{"compound": "amorphous 66.7SiO₂·17.3P₂O₅·16B₂O₃", "method": "r2SCAN+rVV10", "remark": "a learned potential made the glass; the cells have voids", "vibrational entropy at 300 K [k_B per atom]": 1.68, "zero-point energy [meV/atom]": 111}
{"compound": "Cu₂SiTe₃", "space_group": "Cc", "method": "r2SCAN+rVV10", "vibrational entropy (50 K) [J/(mol K)]": 35.4, "vibrational entropy (100 K) [J/(mol K)]": 90.0, "vibrational entropy (200 K) [J/(mol K)]": 172.2, "vibrational entropy (298 K) [J/(mol K)]": 227.4, "vibrational entropy (600 K) [J/(mol K)]": 328.8, "vibrational entropy (1000 K) [J/(mol K)]": 404.4}
{"compound": "Sc₂TiO", "space_group": "Cmmm", "method": "PBEsol+DMFT", "electronic heat capacity coefficient γ [mJ/(mol K²)]": 10.568}
{"compound": "B19 VPt", "method": "PBEsol+DMFT", "electronic heat capacity coefficient γ [mJ/(mol K²)]": 6.546}
{"compound": "LiSr2RuO6", "space_group": "P21/c", "method": "r2SCAN", "energy above hull [meV/atom]": 11, "cohesive energy [eV/atom]": 4.92, "states at Fermi level [per eV per atom]": 0.38, "unenhanced Sommerfeld coefficient [mJ/(mol K²)]": 8.8, "density [g/cm³]": 5.29}
{"compound": "Cs₅Tl₉", "space_group": "P6̄2m", "method": "r2SCAN", "energy above hull [meV/atom]": 0.0, "cohesive energy [eV/atom]": 1.78, "states at Fermi level [per eV per atom]": 0.46, "unenhanced Sommerfeld coefficient [mJ/(mol K²)]": 15.3, "density [g/cm³]": 6.89, "formation energy with spin-orbit coupling [eV/atom]": -0.235}
{"compound": "CsPd2F5", "space_group": "Imma", "method": "r2SCAN", "vibrational entropy (50 K) [J/(mol K)]": 38.4, "vibrational entropy (100 K) [J/(mol K)]": 94.4, "vibrational entropy (200 K) [J/(mol K)]": 185.6, "vibrational entropy (298 K) [J/(mol K)]": 252.0, "vibrational entropy (600 K) [J/(mol K)]": 381.6, "vibrational entropy (1000 K) [J/(mol K)]": 481.6}
{"compound": "YCoIrB2", "space_group": "I-4m2", "method": "r2SCAN", "energy above hull [meV/atom]": 31, "cohesive energy [eV/atom]": 6.32, "states at Fermi level [per eV per atom]": 0.29, "unenhanced Sommerfeld coefficient [mJ/(mol K²)]": 3.45, "density [g/cm³]": 9.26, "formation energy with spin-orbit coupling [eV/atom]": -0.650}